Calculated properties

With r2SCAN, harmonic, we obtain for BaZnOSe in Cmcm a ratio of the frequencies just above and just below the lowest phonon gap in r2SCAN (1 for a gapless spectrum) of 1.47, a r2SCAN ZPE of 33.0 meV/atom and an entropy of lattice vibrations at 298 K at the r2SCAN level of 140.0 J/(mol K).
With r2SCAN, harmonic, we obtain for cotunnite HfO2 in Pnma a ratio of the frequencies just above and just below the lowest phonon gap in r2SCAN (1 for a gapless spectrum) of 1, a r2SCAN ZPE of 70.0 meV/atom, an entropy of lattice vibrations at 298 K at the r2SCAN level of 55.8 J/(mol K) and a harmonic vibrational heat capacity per unit volume at 298 K calculated with r2SCAN of 3.11 MJ/(m³·K). In the lab, HfO2 (hafnia) shows a standard entropy of 14.18 cal/(mol K) (298.15 K).
Calculations on ScTiRu2 in Fm-3m with r2SCAN, harmonic yield a ratio of the frequencies just above and just below the lowest phonon gap in r2SCAN (1 for a gapless spectrum) of 1.03, a r2SCAN ZPE of 37.0 meV/atom and an entropy of lattice vibrations at 298 K at the r2SCAN level of 113.2 J/(mol K).
With r2SCAN, harmonic, we obtain for CdIn2SiAs4 in I-42m a ratio of the frequencies just above and just below the lowest phonon gap in r2SCAN (1 for a gapless spectrum) of 1.53, a r2SCAN ZPE of 31.6 meV/atom and an entropy of lattice vibrations at 298 K at the r2SCAN level of 286.4 J/(mol K).
With r2SCAN+rVV10, harmonic, we obtain for ZrMo2O8 in C2/m a ratio of the frequencies just above and just below the lowest phonon gap in r2SCAN (1 for a gapless spectrum) of 1.63, a r2SCAN ZPE of 71.6 meV/atom and an entropy of lattice vibrations at 298 K at the r2SCAN level of 234 J/(mol K). When ZrMo2O8 (cubic, Pa-3) is measured, the standard entropy is 254.3 J/(mol K) (298.15 K, small chemical and phase impurities present).
Calculations on Ba2Hf6N9 in P-31m with r2SCAN, harmonic yield a ratio of the frequencies just above and just below the lowest phonon gap in r2SCAN (1 for a gapless spectrum) of 1.14, a r2SCAN ZPE of 60.4 meV/atom and an entropy of lattice vibrations at 298 K at the r2SCAN level of 384 J/(mol K).
Calculations on Ti3NbC in C2/m with r2SCAN, harmonic yield a ratio of the frequencies just above and just below the lowest phonon gap in r2SCAN (1 for a gapless spectrum) of 1.04, a r2SCAN ZPE of 50.6 meV/atom and an entropy of lattice vibrations at 298 K at the r2SCAN level of 123.0 J/(mol K).
With r2SCAN, harmonic, we obtain for BaAgHg in P-6m2 a ratio of the frequencies just above and just below the lowest phonon gap in r2SCAN (1 for a gapless spectrum) of 1, a r2SCAN ZPE of 12.8 meV/atom and an entropy of lattice vibrations at 298 K at the r2SCAN level of 164.4 J/(mol K).
With r2SCAN, harmonic, we obtain for orthorhombic PdGe (element: Pd) a ratio of the frequencies just above and just below the lowest phonon gap in r2SCAN (1 for a gapless spectrum) of 1, a r2SCAN ZPE of 27.1 meV/atom, an entropy of lattice vibrations at 298 K at the r2SCAN level of 72.4 J/(mol K), a mean vibration frequency of palladium atoms with the r²SCAN meta-GGA of 129 cm⁻¹, an average force constant of the Pd atoms from the r2SCAN meta-GGA of 118 N/m and a r2SCAN rms vibrational amplitude of Pd per Cartesian direction at 0 K of 0.0379 Å.
With r2SCAN, harmonic, we obtain for Ti2CSb in P63/mmc a ratio of the frequencies just above and just below the lowest phonon gap in r2SCAN (1 for a gapless spectrum) of 1.59, a r2SCAN ZPE of 53.5 meV/atom and an entropy of lattice vibrations at 298 K at the r2SCAN level of 94.0 J/(mol K).
With r2SCAN, harmonic, we obtain for Zr3BiO in Cmcm a ratio of the frequencies just above and just below the lowest phonon gap in r2SCAN (1 for a gapless spectrum) of 1.45, a r2SCAN ZPE of 31.6 meV/atom and an entropy of lattice vibrations at 298 K at the r2SCAN level of 173.5 J/(mol K).
With r2SCAN, harmonic, we obtain for Gd3GaO in Pm-3m a ratio of the frequencies just above and just below the lowest phonon gap in r2SCAN (1 for a gapless spectrum) of 2, a r2SCAN ZPE of 29.2 meV/atom and an entropy of lattice vibrations at 298 K at the r2SCAN level of 195.5 J/(mol K).